compound & space group & functional & result \\
\hline
monoclinic Cu3AuAg & #15 & r²SCAN & volume of the conventional unit cell (Z = 4) 279.0 Å³ \\
tetragonal Hf3B2 & #127 & PBEsol & volume of the conventional unit cell (10 atoms) 142.0 Å³ \\
MgCd2HgSe4 & Pmm2 & PBEsol & volume of the conventional unit cell (8 atoms) 222.2 Å³ \\
monoclinic Cu3In2AlO6 & #12 & AM05 & volume of the conventional unit cell (24 atoms) 302.2 Å³ \\
tetragonal Pa2MgIr2 & #127 & r²SCAN & volume of the conventional unit cell 210.7 Å³; number of formula units Z 2 \\
triclinic C10H9N3 & #2 & PET-OMAD-S+D3(BJ) (machine-learned potential) & volume of the conventional unit cell (44 atoms) 417.3 Å³ \\
orthorhombic VGeO4 & #65 & PBEsol & volume of the conventional unit cell 115.1 Å³; number of atoms in the cell 12 \\
orthorhombic Li23PdTe12 & #25 & r²SCAN & volume of the conventional unit cell (Z = 1) 821.5 Å³; volume per atom 22.82 Å³ \\
NbCoAs & Pnma & r²SCAN & volume of the conventional unit cell 167.2 Å³; number of atoms in the cell 12 \\
trigonal HfSnS2Se2 & #156 & PBE+D3(BJ) & volume of the conventional unit cell 141.4 Å³; number of atoms in the cell 6; volume per atom 23.57 Å³ \\
NiPdIn2 & Pmm2 & HSE06 & volume of the conventional unit cell 196.3 Å³; number of atoms in the cell 12 \\
hexagonal HfZrN2 & #187 & PBEsol & volume of the conventional unit cell 46.27 Å³; number of formula units Z 1 \\
hexagonal WReTe4 & #187 & LDA & volume of the conventional unit cell (Z = 1) 143.6 Å³; volume per atom 23.93 Å³ \\
tetragonal CdIn2Se4 & #97 & r²SCAN & volume of the conventional unit cell (14 atoms) 378.7 Å³; volume per atom 27.05 Å³ \\
PtCoO2 & R-3m & r²SCAN & volume of the conventional unit cell (hexagonal axes, Z = 3) 123.3 Å³; volume per atom 10.27 Å³ \\
tetragonal Pb4SnTe5 & #139 & MACE-MPA-0 (machine-learned potential) & volume of the conventional unit cell 697.8 Å³; number of atoms in the cell 20 \\
orthorhombic InFeGa & #63 & PET-OMat-S (machine-learned potential) & volume of the conventional unit cell (12 atoms) 213.3 Å³; volume per atom 17.78 Å³ \\
orthorhombic HfPt & #51 & r²SCAN & volume of the conventional unit cell (4 atoms) 73.14 Å³; volume per atom 18.29 Å³ \\
hexagonal Pt2B & #194 & r²SCAN & volume of the conventional unit cell (Z = 2) 76.76 Å³ \\
Ba5In & P4/mmm & r²SCAN & volume of the conventional unit cell 342.0 Å³; number of formula units Z 1 \\
hexagonal GaN & #187 & PBE & volume of the conventional unit cell 20.70 Å³; number of atoms in the cell 2; volume per atom 10.35 Å³ \\
YCoGe2 & Cmcm & PBEsol & volume of the conventional unit cell (Z = 4) 274.6 Å³ \\
trigonal BaSbBiO6 & #149 & MS-PBEl & volume of the conventional unit cell 154.7 Å³; number of formula units Z 1 \\
ScTc2Al & Fm-3m & r²SCAN & volume of the conventional unit cell 248.5 Å³; number of formula units Z 4; volume per atom 15.53 Å³ \\